r2SCAN+rVV10 predicts that amorphous Si0.66B0.34O0.563N0.845 (remark: a learned potential made the glass) has a harmonic vibrational heat capacity per unit mass at 500 K of 1.04 J/(g K) and a harmonic vibrational heat capacity per unit mass at 600 K of 1.12 J/(g K).

r2SCAN+rVV10 predicts that amorphous Si89B11 oxynitride with 10% N (remark: a learned potential made the glass; the cells have voids) has a harmonic vibrational heat capacity per unit mass at 100 K of 0.251 J/(g K), a harmonic vibrational heat capacity per unit mass at 150 K of 0.402 J/(g K), a harmonic vibrational heat capacity per unit mass at 200 K of 0.532 J/(g K), a harmonic vibrational heat capacity per unit mass at 250 K of 0.643 J/(g K), a harmonic vibrational heat capacity per unit mass at 300 K of 0.738 J/(g K) and a harmonic vibrational heat capacity per unit mass at 400 K of 0.885 J/(g K).

r2SCAN+rVV10 predicts that amorphous La64Ti36 oxide (remark: a learned potential made the glass) has a harmonic vibrational heat capacity per unit mass at 100 K of 0.188 J/(g K), a harmonic vibrational heat capacity per unit mass at 150 K of 0.271 J/(g K), a harmonic vibrational heat capacity per unit mass at 200 K of 0.331 J/(g K), a harmonic vibrational heat capacity per unit mass at 250 K of 0.373 J/(g K), a harmonic vibrational heat capacity per unit mass at 300 K of 0.402 J/(g K) and a harmonic vibrational heat capacity per unit mass at 400 K of 0.439 J/(g K).

r²SCAN predicts that amorphous Co62P24Si14 (remark: a learned potential made the glass) has a harmonic vibrational heat capacity per unit mass at 100 K of 0.229 J/(g K), a harmonic vibrational heat capacity per unit mass at 150 K of 0.332 J/(g K), a harmonic vibrational heat capacity per unit mass at 200 K of 0.394 J/(g K), a harmonic vibrational heat capacity per unit mass at 250 K of 0.432 J/(g K), a harmonic vibrational heat capacity per unit mass at 300 K of 0.455 J/(g K) and a harmonic vibrational heat capacity per unit mass at 400 K of 0.482 J/(g K).

r2SCAN+rVV10 predicts that amorphous (La2O3)0.653(ZrO2)0.347 (remark: a learned potential made the glass) has a harmonic vibrational heat capacity per unit mass at 500 K of 0.393 J/(g K) and a harmonic vibrational heat capacity per unit mass at 600 K of 0.401 J/(g K).

r2SCAN+rVV10 predicts that amorphous 59.9ZrO2·13La2O3·13.6HfO2·13.6TiO2 (remark: a learned potential made the glass) has a harmonic vibrational heat capacity per unit mass at 500 K of 0.472 J/(g K) and a harmonic vibrational heat capacity per unit mass at 600 K of 0.486 J/(g K).

r2SCAN+rVV10 gives amorphous B45N40H15 (at.%, 2.411 g/cc) (remark: a learned potential made the glass) a harmonic vibrational heat capacity per unit mass at 500 K of 1.46 J/(g K) and a harmonic vibrational heat capacity per unit mass at 600 K of 1.64 J/(g K).

r2SCAN+rVV10 gives amorphous Si52Al34La14 oxynitride with 10% N (remark: a learned potential made the glass) a harmonic vibrational heat capacity per unit mass at 500 K of 0.778 J/(g K) and a harmonic vibrational heat capacity per unit mass at 600 K of 0.823 J/(g K).